First-principles data

* Ga8BiSe7 [Aem2], far configuration: HSE06+D3(BJ) (remark: doubtful: it includes the strain energy of another functional's geometry) pair interaction energy (negative = attractive) -0.017 eV
* Ca2Au4SO7 [C2], far pair: vdW-DF3-opt1 (remark: doubtful: it includes the strain energy of another functional's geometry) pair interaction energy (negative = attractive) 0.110 eV
* La3Y6In9Bi2Te16 [P1], far configuration: TM (remark: doubtful: it includes the strain energy of another functional's geometry) pair interaction energy (negative = attractive) 0.149 eV
* Mg7PbGe4 [Imm2], mid pair: r2SCAN (remark: doubtful: the cells may differ in a second way, such as a distortion that only some of them made, so their differences needn't come from the stated change) pair interaction energy (negative = attractive) -0.739 eV
* W4NiIr5Co6 [Cmc21], far configuration: r²SCAN+rVV10 (remark: doubtful: it includes the strain energy of another functional's geometry) pair interaction energy (negative = attractive) -0.065 eV
* MgGa5AlN2P5 [P1], mid pair: TM (remark: doubtful: it includes the strain energy of another functional's geometry) pair interaction energy (negative = attractive) -0.859 eV
* Ti4CoRu5Ir2Al4 [I4mm], dopants close together: r²SCAN+SOC (remark: doubtful: it includes the strain energy of another functional's geometry) pair interaction energy (negative = attractive) 0.214 eV